First-principles data

1. ReCo5 (Pmmn): r2SCAN formation enthalpy 0.15 eV/atom
2. NiRu₁₅Si₁₆ (Fm-3m): r2SCAN theoretical density 8.53 g/cm^3, ΔE vs. competing phases 51 meV atom⁻¹, atomization energy per atom 6.03 eV/atom, total DOS at the Fermi energy 0.19 per eV per atom
3. La₃Pt₄Zn₂ (C2/m): r2SCAN calculated band gap with SOC 0.00 eV
4. Sr₃In₅ (Cmcm): r2SCAN with spin–orbit coupling (remark: The undoped crystal's own electrons and holes change the coefficient by 10 μV/K or more up to 10²¹ per cm³ at 300 K, up to 10²¹ at 600 K and up to 10²¹ at 900 K, and the second set's often at heavier doping and lower temperature too. Those values hang on the overlap, and on giving electrons and holes the same relaxation time. r2SCAN can close a real gap. HSE06 gives these bands no gap) undoped a-axis Seebeck coefficient at 300 K 3 uV/K, undoped a-axis Seebeck coefficient at 600 K 9 uV/K, undoped a-axis Seebeck coefficient at 900 K 17 uV/K, thermopower S (undoped, b direction, 300 K) 3 uV/K, thermopower S (undoped, b direction, 600 K) 7 uV/K, thermopower S (undoped, b direction, 900 K) 11 uV/K
5. MgCuAu₄Zn₂ (R-3m): r2SCAN magnitude of CQ(Zn) 0.798 MHz, highest Zn NQR frequency 0.239 MHz
6. Zr2RhSi (Amm2): r2SCAN reflectivity for light of wavelength 450 nm 49 %, reflectivity for light of wavelength 550 nm 56 %, reflectivity for light of wavelength 633 nm 58 %, reflectivity for light of wavelength 650 nm 59 %
7. Bi₂O₂S (I4/mmm): HSE06 with spin–orbit coupling undoped a-axis Seebeck coefficient at 900 K -252 uV/K, c-axis Seebeck coefficient αc (undoped, T = 900 K) -588 uV/K
8. LaAgP₂Se₆ (P-31c): r2SCAN+rVV10 bandgap pressure coefficient αP -43.8 meV/GPa, calculated volume deformation potential of the band gap aV 0.92 eV, calculated rate of change of the minimum vertical gap with the natural logarithm of volume 1.01 eV, bulk modulus under hydrostatic loading 21.0 GPa
9. AgAsS (Pnma): r2SCAN ⟨ωph⟩ 160 cm-1, Debye characteristic temperature from the first moment of the phonon spectrum 307 K, widest phononic band gap 81 cm-1, ZPE 29.8 meV atom⁻¹, constant-volume specific heat capacity at 298 K 0.325 J/(g K)
10. hexagonal NbB₂ (10-11)/hexagonal Al₅C₃N (0001) contact: r2SCAN+rVV10 with HSE06 band edges (remark: this method failed a lab check: a barrier's change between two metals on one substrate) n-type Schottky barrier height 0.42 eV, p-type Schottky barrier height 1.88 eV
11. SrHfSiO₅ (C2/c): r2SCAN 5d-projected electron count per Hf site in the occupied bands 1.7, normalized first moment of the occupied Hf 5d projected density of states about the VBM -2.92 eV, 3p-projected electron count per Si site in the occupied bands 0.9, normalized first moment of the occupied Si 3p projected density of states about the VBM -3.91 eV, 2p-projected electron count per O site in the occupied bands 5.1, normalized first moment of the occupied O 2p projected density of states about the VBM -2.11 eV
12. Sc₃Ag₂Zn₃ (P-62m): r2SCAN unscreened Drude ħω_p 4.13 eV, minimum unscreened plasma energy over polarizations 2.91 eV, energy of the lowest plasmon mode 12.24 eV, −ε′/ε″ (633 nm) 0.49, solar energy absorption of an opaque layer 36 %, luminous transmittance of a 10 nm thick film 33 %